DFT results

| Compound | Method | Remark | Result |
|---|---|---|---|
| Ga(010)/HfO2(101) (tetragonal zirconia structure) interface | r2SCAN+rVV10 | this method failed a lab check: a work of adhesion's change between two substrates | separation work 0.730 J/m2; work of adhesion (lesser of the work of separation and twice the metal surface energy) 0.733 J/m2; angle of contact 116 ° |
| Ca3AsN(100)/TlI(001) heterojunction | r2SCAN+rVV10 with HSE06 band edges | - | valence band offset (film relative to the substrate) 2.59 eV; conduction band offset (film relative to the substrate) 1.97 eV |